Simulation summary

Compound, Space group, Case, Method, Remark, Result
2H-WSe2, P63/mmc, V on W's site, HSE06, -, "zero-phonon line energy E_ZPL for capture of an electron by the defect with charge 0 1.18 eV; reorganization energy for electron capture by the q = 0 defect 0.01 eV; luminescence peak if a centre of charge 0 captures an electron radiatively 1.17 eV; spectral width of the emission at T = 300 K (e⁻ capture, initial q = 0) 0.06 eV"
cubic CsPbF₃(100) with a cubic TiN(100) overlayer, -, -, r2SCAN+rVV10, this method failed a lab check: work of separation, work of separation (WoS) 0.558 J m-2
Ni₂Zr, "Fd3̄m, No. 227", -, r2SCAN, -, distance between nearest nickel atoms 2.44 Å; shortest Zr–Ni bond length 2.87 Å
Ag₄Mg₇La₃, "C2/m, No. 12", -, r2SCAN, -, hyperbolic bandwidth 0.00 eV; mean imaginary dielectric constant ε₂ due to interband transitions at wavelengths of 800 to 2500 nm 47
La₄Si₄O₁₃, "Pc, No. 7", -, r2SCAN, -, modulus of rigidity 48 GPa; modulus of elasticity 123 GPa
IrSF, P3m1, "sheet, 2 layers", r2SCAN+D3(BJ), -, cleaving energy 0.50 J m-2
Mn₃CuLa₄P₃O₄Te, "Pmm2, No. 25", -, r2SCAN, -, net spin moment 0.00 μB/atom
Zn₂CoLa₆, "P6̄2m, No. 189", -, r2SCAN, -, average Bader charge of La 0.68 e; average Bader charge of Co -1.51 e; average Bader charge of Zn -1.28 e
Ca₀.₅La₀.₅VO₃, "Pnma, No. 62", disordered solid solution, HSE06, -, calculated VBM–CBM gap 1.62 eV
EuCu2Sn2, C2/m, -, r2SCAN, -, 44 component of the elastic stiffness tensor in Voigt notation 49.9 GPa; 55 component of the elastic stiffness tensor in Voigt notation 34.1 GPa; 66 component of the elastic stiffness tensor in Voigt notation 27.8 GPa; 15 component of the elastic stiffness tensor in Voigt notation -7.8 GPa; 25 component of the elastic stiffness tensor in Voigt notation 10.4 GPa; 35 component of the elastic stiffness tensor in Voigt notation -11.0 GPa
(001) Nb₂YLaO₂N₄ surface, "Pmc2₁, No. 26", -, r2SCAN, -, surface energy 1.47 J m-2
Au₂Y₆N, "P2₁/c, No. 14", -, r2SCAN, -, average Bader volume per Y atom 18.9 Å³; average Bader volume per Au atom 42.9 Å³; average Bader volume per N atom 16.3 Å³
AuCsO, "I4/mmm, No. 139", -, r2SCAN+rVV10, -, vibrational free energy at 50 K 34 meV/atom; vibrational free energy at 100 K 26 meV/atom; vibrational free energy at 200 K -1 meV/atom; vibrational free energy at 298 K -38 meV/atom; vibrational free energy at 600 K -192 meV/atom; vibrational free energy at 1000 K -455 meV/atom
Ba4Ge3O10, I4/mmm, -1.5% uniaxial strain along [110], LC-ωPBE, -, "calculated direct band gap 7.748 eV; strain energy E_s 2.663 meV/atom; uniaxial stress (+ tensile, − compressive) -4.480 GPa"
Ti2SeS3, Pm, -, r2SCAN+rVV10, -, Fermi-level DOS projected onto Ti 3d orbitals (per eV per Ti atom) 0.11; Fermi-level DOS projected onto Se 4p orbitals (per eV per Se atom) 0.032; Fermi-level DOS projected onto S 3p orbitals (per eV per S atom) 0.023
"trirutile MgSb₂O₆(001) with a tetragonal CaO₂(001) overlayer, fit 2", -, -, r2SCAN+rVV10, -, work of separation (WoS) 1.24 J m-2; minimum atom–atom distance between film and substrate 2.37 Å; interface dipole -1.55 eV